compound & symmetry & functional & result \\
\hline
tetragonal YHf$_4$Co$_5$ & P4/mmm & r²SCAN & volume of the conventional unit cell (10 atoms) 159.2 Å³ \\
monoclinic AgAuS$_2$ & C2/m & DFT-LDA & volume of the conventional unit cell (8 atoms) 150.6 Å³; volume per atom 18.83 Å³ \\
KHS3 & P21 & r2SCAN+rVV10 & volume of the conventional unit cell (10 atoms) 221.2 Å³; volume per atom 22.12 Å³ \\
orthorhombic Fe$_3$Co$_4$PtPd$_4$ & Pmm2 & GGA-PBEsol & volume of the conventional unit cell (Z = 1) 151.1 Å³ \\
zinc-blende GaSb & F$\bar{4}$3m & TPSS & volume of the conventional unit cell 235.3 Å³; number of atoms in the cell 8; volume per atom 29.41 Å³ \\
orthorhombic InGa$_3$PAs$_2$Sb & Pmm2 & MACE-MPA-0 (machine-learned potential) & volume of the conventional unit cell (8 atoms) 206.5 Å³; volume per atom 25.81 Å³ \\
rhombohedral AlFe$_3$O$_6$ & R3 & GGA-PBEsol & volume of the conventional unit cell (hexagonal axes) 283.1 Å³; number of formula units Z 3 \\
orthorhombic SrGa$_2$S$_4$ & Fddd & PBE0 & volume of the conventional unit cell (224 atoms) 5329 Å³ \\